Tb3ZrP4 (#65) was studied in HSE, where its unit cell volume equals 345.7 Å³, its number of formula units Z equals 2 and its volume per atom equals 21.61 Å³.

Within PET-OMat-S (machine-learned potential), Ge3Si2C3 (P3m1) is found to have a unit cell volume of 118.3 Å³, a number of formula units Z of 1 and a volume per atom of 14.78 Å³.

Within r²SCAN, Fe26Pt3 (#160) is found to have a unit cell volume (hexagonal axes, Z = 3) of 1084 Å³.

Within r2SCAN+D3(BJ), Sb6S2Se2Te5 (C2/m) is found to have a unit cell volume of 900.0 Å³ and a number of formula units Z of 2.

S (Cmcm) was studied in r2SCAN+D3(BJ), where its unit cell volume equals 191.0 Å³ and its number of atoms in the cell equals 8.

FePt2Ni3 (#123) was studied in GGA-PBEsol, where its unit cell volume equals 73.48 Å³ and its number of formula units Z equals 1.

Within rev-vdW-DF2, Hf4PbGeAs6 (I-42m) is found to have a unit cell volume of 486.0 Å³ and a number of formula units Z of 2.

W3B2 (P4/mbm) was studied in r²SCAN, where its unit cell volume equals 114.8 Å³ and its number of atoms in the cell equals 10.

PtCoO2 (R-3m) was studied in SevenNet-l3i5 (machine-learned potential), where its unit cell volume (hexagonal axes) equals 126.7 Å³, its number of formula units Z equals 3 and its volume per atom equals 10.56 Å³.

KRbSr2Bi2 (#99) was studied in vdW-DF2, where its unit cell volume (6 atoms) equals 295.2 Å³.

Within r²SCAN, β-Y2Si2O7 is found to have a unit cell volume (Z = 2) of 286.7 Å³.

Within r2SCAN+rVV10, NaAl2TaN4 (#164) is found to have a unit cell volume of 90.64 Å³ and a number of formula units Z of 1.

Within DFT-LDA, ordered Sc0.875Al0.125N (#65) is found to have a unit cell volume (32 atoms) of 339.4 Å³ and a volume per atom of 10.61 Å³.

Within r²SCAN, L12 Ni3Mn is found to have a unit cell volume of 44.75 Å³, a number of formula units Z of 1 and a volume per atom of 11.19 Å³.

TiNb2Ni3Cu3Al3 (#44) was studied in GGA-PBEsol, where its unit cell volume (Z = 2) equals 315.7 Å³.

Within PET-OMAD-S (machine-learned potential), TaSi5Mo2Ru4 (#139) is found to have a unit cell volume of 318.9 Å³, a number of atoms in the cell of 24 and a volume per atom of 13.29 Å³.